* Ag1 S3 Sr1 Y1 (Cmcm): r2SCAN mh* (∥ a) 0.81 m₀, m*h,∥c 0.95 m₀, hole effective mass along [010] 1.9 m₀
* K4Ru2OF10 (I4/mmm): r2SCAN mh (∥ ab) 8.9 m₀